Mo$_2$C/InAlP$_2$ (001); DFT (r2SCAN); interfacial energy 1.43 J m-2
La$_2$AlCd (Cmmm); r²SCAN+D4+SOC; N(E) within ~0.4 eV of E$_F$ 0.717 states/eV per atom
sillenite-type Bi$_{12}$SiO$_{20}$, Si$_{\mathrm{i}}$, in the growth environment that most promotes this defect; r²SCAN with HSE06 band edges; defect formation enthalpy with the Fermi energy at midgap 2.05 eV
TiZn$_6$ (R$\bar{3}$m); DFT (r2SCAN); modulus of elasticity in shear 44.3 GPa; Young modulus 115 GPa; negative ratio of transverse to axial strain 0.30; calculated density 6.90 g/cm3; hydrostatic bulk modulus 94.1 GPa; Ranganathan–Ostoja-Starzewski anisotropy index 1.3
CsCe2Br6 (P-31m); r²SCAN+U; on-site magnetic moment m_Ce 1.41 μB
TaAl$_2$ (Pnma); DFT-PBEsol; volume 16 Å³ per atom
Mg3Al2N4 (C2/c), at 600 K; DFT (r2SCAN); a-axis κ$_{ph}$ within one 100 nm crystallite 3.8 W/m·K; lattice thermal conductivity along the b axis within a single 100 nm grain 4.2 W/m·K; intragrain lattice thermal conductivity along c for a grain size of 100 nm 4.4 W/m·K
Rb2Pt3S4 (Fmmm), interstitial H; r²SCAN+rVV10 with HSE06 band edges; (0/+) charge transition level above the VBM 1.50 eV; (0/+) charge transition level below the CBM 0.87 eV; (-/0) charge transition level above the VBM 2.28 eV; (-/0) charge transition level below the CBM 0.09 eV
Al$_2$Ge$_2$O$_7$ (C2/c), V$_{\mathrm{O}}$, 4e Wyckoff site, (x, y, z) = (0, 0.67, 0.25); r²SCAN with HSE06 band edges; full width at half maximum of the emission band at 300 K for hole capture at charge -1 0.72 eV
ZrCrCo4 (F-43m); DFT (r2SCAN); g(E$_F$) 1.19 per eV per atom
LaSnO (P4/nmm); DFT (r2SCAN); modulus of elasticity in shear 28.5 GPa; Young modulus 74.8 GPa; negative ratio of transverse to axial strain 0.31; calculated density 6.46 g/cm3; hydrostatic bulk modulus 66.8 GPa; Ranganathan–Ostoja-Starzewski anisotropy index 1.0
Sc$_4$BSe$_3$ (Cmmm); DFT (r2SCAN); ε′(633 nm) 3.4; dielectric loss factor ε″ at 633 nm wavelength 8.8
Hf3NbRu2 (P4/mmm); DFT (r2SCAN); volume 18 Å³ per atom
C$_2$H$_9$NO$_6$P$_2$ (P$\bar{1}$), electrons; r²SCAN with spin–orbit coupling; max. power factor/τ (T = 300 K) 3.7 ×10¹⁰ W/(m K² s); max. power factor/τ (T = 600 K) 9.6 ×10¹⁰ W/(m K² s); max. power factor/τ (T = 900 K) 15 ×10¹⁰ W/(m K² s)
LiTlO (C2/m); DFT (LDA) (remark: doubtful: it includes the strain energy of another functional's geometry); ΔE (vs. Pmmn phase) 53.85 meV per atom
Nb2Ni3Ru3 (Pmmm); DFT (r2SCAN); NN Ni–Ni separation 2.61 angstrom; minimum niobium–ruthenium bond distance d$_{min}$ 2.62 angstrom; minimum nickel–ruthenium bond distance d$_{min}$ 2.63 angstrom
Bi2Nb3Te5 (I-43m), temperature: 600, bands: hse06, carriers: holes, doping: 19; perturbation theory (r²SCAN); high-frequency dielectric constant used as input to AMSET 24.8
C17H16O4S (Cc); r²SCAN+rVV10; electron mass parallel to the b-axis 6.1 mₑ; conduction-band effective mass at 16° from the c axis 26 mₑ; m$_n$* at 16° to the bc-plane normal 44 mₑ
Hf$_6$MnGa$_2$ (P$\bar{6}$2m); DFT (r2SCAN); ρλ product along the least favorable axis 48.4 ×10⁻¹⁶ Ω m²
Cu$_4$Zn$_5$ (I4/mmm); DFT (r2SCAN) (remark: metallic, and in good metals electrons carry most of the heat); B/G ratio 4.01; longitudinal sound velocity 4.49 km s⁻¹; transverse elastic wave velocity v$_t$ 1.94 km s⁻¹; average sound velocity 2.20 km s⁻¹; characteristic Debye temperature Θ 281 K; lower limit of lattice thermal conductivity 0.86 W/m·K
half-Heusler HfRhSb (F-43m); hybrid DFT (HSE06); electronic dielectric constant 13.7; n 3.71; birefringence Δn 0.000; normal-incidence reflectance below the band gap 0.331; electronic dipole polarizability 11.9 Å³ per formula unit
SnAs, (100) film, around 8 Å in thickness; DFT (LDA); calculated energy band gap 0.0 eV
Rb$_2$CaSn$_2$Se$_4$ (C2/m); hybrid DFT (HSE06); volume 33 Å³ per atom
Ag3SbS4 (Pmn21), Pt on Ag's site; the study of a defect (r²SCAN, along one configuration coordinate); FWHM of the defect emission band at 300 K 0.22 eV; total Huang-Rhys (HR) factor of the defect centre 6.7
VIn4 (Im-3m); MACE-MPA-0 (machine-learned potential); Hill shear modulus 31.19 GPa; Young's modulus (Voigt–Reuss–Hill average) 78.37 GPa; elastic modulus C$_{11}$ 91.57 GPa; elastic modulus C$_{12}$ 34.59 GPa; elastic modulus C$_{44}$ 33.14 GPa; maximum zone-centre vibrational frequency of the computational cell 232.3 1/cm
Mg$_4$Co (Ibam); DFT (r2SCAN); avg. Bader charge (Mg) 0.84 e; avg. Bader charge (Co) -3.37 e
LaGaOSe$_2$ (Pca2$_1$); DFT (r2SCAN); calculated band gap of the nonpolar reference structure 1.60 eV
Mn$_3$TiS$_6$ (R3); DFT (r2SCAN); g(E$_F$) 0.25 per eV per atom
Zr$_{35}$N$_{40}$S (P1), non-spin-polarized; DFT (r2SCAN); volume 13 Å³ per atom
Ca$_2$CrWO$_6$ (P$\bar{1}$); hybrid DFT (HSE06); calculated energy band gap 0.7 eV
Ag$_2$Au$_9$Zn (P4/mmm); DFT (r2SCAN); volume 17 Å³ per atom
TmRh3B (Pm-3m); DFT (r2SCAN); bulk elastic modulus 202 GPa